Calculated properties

FeZnRb4Cs2O5 (space group Cm) was studied in r2SCAN+U, where its avg. Bader charge (Cs) equals 0.78 e, its avg. Bader charge (Rb) equals 0.80 e, its avg. Bader charge (Zn) equals 1.07 e, its avg. Bader charge (Fe) equals 1.13 e and its avg. Bader charge (O) equals -1.39 e.